Simulation summary

CuH2La2Ru (#160) by r²SCAN, from the Fermi surface → mean intraband plasma frequency 2.50 eV
Pb2Pt3Se2 (#63) by r²SCAN+rVV10, from the Fermi surface → mean intraband plasma frequency 2.36 eV
In13N3 (P3m1) by r²SCAN+rVV10, from the Fermi surface → mean intraband plasma frequency 5.66 eV
PY3 (#62) by r²SCAN, from the Fermi surface → mean intraband plasma frequency 1.16 eV